Simulation summary

ReMn2Ga (Fm-3m) by r²SCAN (remark: doubtful: the cells may be in different spin or electronic states, so their differences needn't come from the stated change) => density of states within about 0.2 eV of the Fermi energy 0.518 states/eV per atom, avg. Fermi velocity v_F 2.709 10⁵ m/s
MnPt7Si2 (I4/mmm), -3% uniaxial strain along [001], other dimensions held by r²SCAN => density of states within about 0.2 eV of the Fermi energy 0.385 states/eV per atom, spin polarization around the Fermi energy -2.69 %, maximum local spin moment 4.047 Bohr magnetons
CoPt2 (Immm) by r²SCAN => density of states within about 0.2 eV of the Fermi energy 0.709 states/eV per atom, avg. Fermi velocity v_F 4.455 10⁵ m/s, spin polarization around the Fermi energy -34.72 %, maximum local spin moment 2.191 Bohr magnetons
Hf2Ti2O (P-3m1) by TPSS => density of states within about 0.2 eV of the Fermi energy 0.841 states/eV per atom